{"formula": "carbon diselenide", "sg": "P3̄m1", "xc": "vdW-DF2", "volume of the conventional unit cell [Å³]": 59.25, "number of formula units Z": 1}
{"formula": "AgPt₄Zn₃", "sg": "I4/mmm", "xc": "DFT-PBEsol", "volume of the conventional unit cell (Z = 2) [Å³]": 231.3, "volume per atom [Å³]": 14.46}
{"formula": "BaSr₂ZrAl₂O₉", "sg": "P3̄m1", "xc": "DFT-r2SCAN", "volume of the conventional unit cell (15 atoms) [Å³]": 184.5}
{"formula": "V4CrMo", "sg": "Cmmm", "xc": "r²SCAN+rVV10", "volume of the conventional unit cell [Å³]": 158.2, "number of atoms in the cell": 12}